First-principles data

crystal & symmetry & method & spin moment at the Cu site [Bohr magnetons] & measured \\
\hline
Ca2CuO3 & Immm & r2SCAN+U & 0.55 & ordered moment 0.1 μB (for Cu, approximate value) \\